DFT-r2SCAN predicts that the 119Sn Mössbauer spectrum of Ba2Pt4AuSn3 (P-4m2) has a ⟨δ⟩ relative to CaSnO3 or SnO2 of 1.82 mm/s.
r2SCAN+rVV10 gives LiBrCl4 (P-1) a shortest Cl–Cl distance of 2.10 angstrom, a closest Br–Cl contact distance of 2.29 angstrom and a closest Li–Cl contact distance of 2.38 angstrom.
DFT-r2SCAN gives intermetallic Cu7Ag (#123) a λep of 0.15, a relative contribution of the three lowest phonon branches to λ of 23 %, a superconducting critical temperature Tc of 0.00 K, a superconducting critical temperature Tc (anisotropic calculation) of 0.00 K, an electronic heat capacity coefficient renormalised by electron-phonon coupling of 6.1 mJ/(K² mol of formula units) and a density of states at the Fermi level for both spins of 0.28 per eV per atom.
r2SCAN with HSE06 band edges predicts that H at an interstitial site in sodium copper sulfide Na2Cu4S3 (#12) (optimal growth conditions for forming the defect) has a defect formation energy at the valence band maximum (q = +1) of 1.35 eV and a defect formation energy at the valence band maximum (q = -1) of 1.80 eV.
HSE06+BSE gives ilmenite NbLiO3 an Eb^exc of the direct-exciton ground state of 1.016 eV, an energy of the lowest optically active exciton of 4.612 eV and a refractive index at 589 nm including excitonic effects of 2.199. In experiments on NbLiO3 (trigonal, R3c), the refractive index is 2.286 (at 633 nm).
DFT-r2SCAN gives YCa2SbO6 (#7) a first moment of the normalized calcium partial phonon density of states of 233 1/cm, a first moment of the normalized yttrium partial phonon density of states of 176 1/cm, a first moment of the normalized antimony partial phonon density of states of 244 1/cm and a first moment of the normalized oxygen partial phonon density of states of 417 1/cm.
DFT-HSE06 predicts that intermetallic Ni5Cu (#187) (biaxial ε∥ = +0.75%, (0001) plane) has a calculated band gap of 0.0 eV.
HISS+SOC predicts that InSb3STe2Se3 (#8) has a calculated band gap of 0.7 eV.
r2SCAN + SOC predicts that C4H6N6O6 (#2) has a hole-band spin splitting of 0.00 meV, a coefficient α of the SOC-induced valence-band spin splitting of 0.00 eV Å, a spin splitting ΔCB of 0.00 meV and a linear spin-splitting coefficient of the conduction band of 0.00 eV Å.
r2SCAN + SOC predicts that PtP2O6F2 (P-3) has a hole-band spin splitting of 0.00 meV, a coefficient α of the SOC-induced valence-band spin splitting of 0.00 eV Å, a spin splitting ΔCB of 0.00 meV and a linear spin-splitting coefficient of the conduction band of 0.00 eV Å.
DFT-r2SCAN predicts that InNa4SbO6 (#5) has a Pugh's ratio B/G of 1.56, a longitudinal wave speed cL of 5.84 km s⁻¹, a shear wave velocity of 3.43 km s⁻¹, an average acoustic velocity of 3.81 km s⁻¹, a Debye temp. of 494 K and a lower limit of lattice thermal conductivity of 1.3 W/(m K).
DFT-PBEsol predicts that intermetallic PrNi2In (#51) has a magnetic moment of 0.5 μB per atom.
r2SCAN+rVV10 gives a neutral Te vacancy in Sn3GeTe4 (R3m) (site 9b at 0.16 0.84 0.52, Te-rich) a formation energy of 2.0 eV.
DFT-r2SCAN predicts that Mg3Cs4Br2Cl8 (#64) has a bulk modulus K of 18 GPa.
DFT-r2SCAN predicts that a-Zr39Cu33Ti28 (at.%) (remark: a learned potential made the glass; some cells are partly ordered) has a density of 6.57 g/cm^3.
DFT-r2SCAN gives the molybdenum nitride Mo2N3 (#8) a real part ε1 of the complex permittivity for 633 nm light of 18 and an ε2 at 633 nm of 15.